With r2SCAN, we obtain for rutile CoF2 a volume of the unit cell (Z = 2) of 69.27 Å³ and a volume per atom of 11.54 Å³.

With r2SCAN, we obtain for rhombohedral lanthanum nickel indium boride La4Ni2InB6 (space group #166) a volume of the conventional unit cell (hexagonal axes) of 619.3 Å³ and a number of formula units Z of 3.

Calculations on TaFe3 (space group Fm-3m) with RPBE yield a conventional cell volume of 211.9 Å³, a number of formula units Z of 4 and a volume per atom of 13.24 Å³.

Calculations on trigonal Ni-Au-Pd-Sn compound Ni8AuPdSn2 (space group #156) with MACE-MPA-0 (machine-learned potential) yield a cell volume (12 atoms) of 160.5 Å³.